{"compound": "ZrSe₂(0001)/MgF₂(110) interface", "method": "r²SCAN+rVV10", "work of separation [J/m²]": 0.24, "shortest distance across [Å]": 2.96, "interface dipole [eV]": 0.07}
{"compound": "Ga2 O6 Sr3(101̄1)", "space_group": "#166", "method": "r2SCAN", "surface energy [J/m2]": 0.94}
{"compound": "dipotassium fluorophosphate (K₂PO₃F)", "space_group": "#62", "method": "r2SCAN", "nearest neighbours (P–O) [Å]": 1.51, "nearest neighbours (P–F) [Å]": 1.64, "nearest neighbours (K–F) [Å]": 2.66, "nearest neighbours (K–O) [Å]": 2.67}
{"compound": "C6 Ge1 Si5", "space_group": "#146", "method": "GFN1-xTB (tight binding)", "calculated band gap [eV]": 2.80}
{"compound": "Ag2 Ga1 S4 Sc1", "space_group": "#5", "system": "atomic ordering with C2 symmetry", "method": "PET-MAD-S 1.6 (machine-learned potential)", "formation energy [eV/atom]": -0.98}
{"compound": "CuPSe3", "space_group": "C2/m", "method": "r²SCAN+rVV10", "shear modulus [GPa]": 14.4, "Young's modulus [GPa]": 37.0, "Poisson ratio": 0.28, "density [g/cm³]": 4.91, "hydrostatic bulk modulus [GPa]": 22.2, "universal anisotropy index": 5.8}
{"compound": "Au1 Cu4 Er1", "space_group": "#216", "method": "r2SCAN", "bulk modulus [GPa]": 136}
{"compound": "CaSi2 on 4H-SiC(000-1)", "method": "r2SCAN", "interface energy [J/m²]": 1.40}
{"compound": "Zr2SnO6", "space_group": "P-3m1", "method": "r²SCAN+rVV10", "density [g/cm³]": 6.73, "energy above competing phases [meV/atom]": 126, "cohesive energy [eV/atom]": 6.67}
{"compound": "alpha-NaFeO2-type potassium bismuth disulfide", "method": "r²SCAN + spin-orbit coupling", "remark": "The undoped crystal's own electrons and holes change the coefficient by 10 μV/K or more up to 10¹⁸ per cm³ at 900 K, and the second set's often at heavier doping and lower temperature too. Those values hang on the gap, and on giving electrons and holes the same relaxation time. r2SCAN usually makes a gap too narrow. HSE06 gives these bands a gap of 1.54 eV", "undoped Seebeck coefficient (900 K) [μV/K]": -415}
{"compound": "K1 Np1 O3", "space_group": "#62", "method": "r2SCAN", "nearest neighbours (Np–O) [Å]": 2.02, "nearest neighbours (K–O) [Å]": 2.91}
{"compound": "CrSbS4", "space_group": "C2/m", "method": "r²SCAN+rVV10", "bulk over shear modulus": 1.51, "longitudinal sound speed [km/s]": 4.31, "transverse sound speed [km/s]": 2.56, "mean sound speed [km/s]": 2.83, "Debye temperature [K]": 305, "minimum lattice thermal conductivity [W/(m K)]": 0.69}
{"compound": "Al4 S7 Zn1", "space_group": "#31", "method": "r²SCAN+rVV10 and r²SCAN", "remark": "signs depend on the cell's orientation", "piezoelectric stress coefficient (e15) [C/m²]": -0.04, "piezoelectric stress coefficient (e24) [C/m²]": -0.12, "piezoelectric stress coefficient (e31) [C/m²]": -0.02, "piezoelectric stress coefficient (e32) [C/m²]": -0.03, "piezoelectric stress coefficient (e33) [C/m²]": 0.24}
{"compound": "Bi1 Ga1 O3", "space_group": "#54", "method": "r2SCAN", "shear modulus [GPa]": 44, "Young's modulus [GPa]": 114}
{"compound": "Au3 Y2 Zn2", "space_group": "#63", "method": "r2SCAN", "interband ε2 (3 eV)": 8.3, "interband ε2 (5 eV)": 6.2}
{"compound": "Ge1 Ir1 La1 Si2", "space_group": "#107", "method": "r2SCAN", "shear modulus [GPa]": 66.4, "Young's modulus [GPa]": 169, "Poisson ratio": 0.27, "density [g/cm³]": 8.14, "hydrostatic bulk modulus [GPa]": 123, "universal anisotropy index": 0.04}
{"compound": "Ag1 F8 Mn3", "space_group": "#2", "method": "r²SCAN+U", "density [g/cm³]": 4.73, "energy above competing phases [meV/atom]": 17}
{"compound": "Ca1 Ga2 Ge1 N4", "space_group": "#121", "method": "MPB, on r²SCAN with the gap of HSE06", "least pitch of two waveguides at 532 nm [nm]": 684}
{"compound": "SrHfO₃(010)/UO₃(100) interface", "method": "r²SCAN+rVV10", "work of separation [J/m²]": 1.81, "shortest distance across [Å]": 2.15, "interface dipole [eV]": -3.41}
{"compound": "Co1 F5 Ru1", "space_group": "#15", "method": "r²SCAN+U", "mean Bader charge (Co) [e]": 1.60, "mean Bader charge (Ru) [e]": 1.84, "mean Bader charge (F) [e]": -0.69}
{"compound": "N5 Ru1 Zr5", "space_group": "#12", "method": "r2SCAN", "lattice constant a [Å]": 10.07, "lattice constant b [Å]": 4.617, "lattice constant c [Å]": 6.418, "density [g/cm³]": 7.388, "mean distance to the nearest neighbour [Å]": 2.213, "β of the conventional cell [°]": 109.0}
{"compound": "In1 La1 Mg1 Sc1", "space_group": "#216", "method": "r2SCAN", "states at the Fermi level [per eV per atom]": 0.76}
{"compound": "Mo5 Ti2 V1", "space_group": "#139", "method": "r2SCAN", "states at the Fermi level [per eV per atom]": 1.09}
{"compound": "C1 Hf2 N3 Zr2", "space_group": "#156", "method": "r²SCAN+SOC", "volume [Å³/atom]": 12.1}
{"compound": "CaPd2Ga5", "space_group": "Immm", "method": "r2SCAN", "permittivity at 633 nm (ε1)": -14, "permittivity at 633 nm (ε2)": 26}
{"compound": "niobium(IV) oxide (NbO₂)", "space_group": "#12", "method": "r2SCAN", "density [g/cm³]": 5.108, "mean distance to the nearest neighbour [Å]": 1.928, "lattice constant a [Å]": 13.19, "lattice constant b [Å]": 3.869, "lattice constant c [Å]": 6.841, "β of the conventional cell [°]": 111.5, "experiment": "NbO2 (I41/a): density = 5.9 g/cm³ (single crystal, 293 K)"}
{"compound": "Cs2La2SSe3", "space_group": "P3m1", "system": "+1.5% biaxial strain in the (0001) plane", "method": "rMS-RPBEl", "calculated smallest direct gap [eV]": 3.016}
{"compound": "Cr(SO4)F", "space_group": "C2/c", "method": "GW (G0W0@r²SCAN)", "calculated band gap [eV]": 4.97}
{"compound": "Co1 O6 Pb2 Pu1", "space_group": "#12", "method": "r²SCAN+U", "electron density of states mass [m_e]": 6.0, "effective density of conduction states at 300 K [per cm³]": 3.7e+20, "distance to the next conduction band of its spin [eV]": 0.01, "distance to the conduction bottom of the other spin [eV]": 0.87, "hole mass [m_e]": 4.0, "hole density of states mass [m_e]": 2.5}
{"compound": "Al1 Ba1 Ge1 Zn2", "space_group": "#107", "method": "PBEsol", "lowest optical phonon at the zone centre (negative if imaginary) [cm⁻¹]": 66.49, "resistivity from phonons at 300 K (in the basal plane) [μΩ cm]": 23.33, "resistivity from phonons at 300 K (along c) [μΩ cm]": 35.36, "electron-phonon coupling constant λ": 0.446, "electrons' mean free path at 300 K [nm]": 7.460}
{"compound": "B1 Hf2 Ir6", "space_group": "#225", "method": "r2SCAN", "reflectance (450 nm) [%]": 48, "reflectance (550 nm) [%]": 48, "reflectance (633 nm) [%]": 47, "reflectance (650 nm) [%]": 47}
{"compound": "C1 Mn1 Y2 Zn1", "space_group": "#123", "method": "r2SCAN", "interband ε2 (3 eV)": 11, "interband ε2 (5 eV)": 5.1}